| Formula | Symmetry | Functional | High-frequency dielectric constant | Frequency of the lowest-lying optic mode at the zone centre [cm-1] | ω_max(Γ) with LO–TO splitting [cm-1] |
|---|---|---|---|---|---|
| CsLi₂YF₆ | Fm3̄m, no. 225 | hybrid DFT (HSE06) | 2.62 | -275 | 528 |